Simulation summary

| Crystal | Symmetry | Method | Remark | Mixing energy relative to BiGaO3 and BiAlO3 in the Cm structure [meV per atom] |
|---|---|---|---|---|
| Bi2AlGaO6 | Cm, #8 | SevenNet-0 (machine-learned potential) | doubtful: the cell and its end members may not have kept one structure | 4.597 |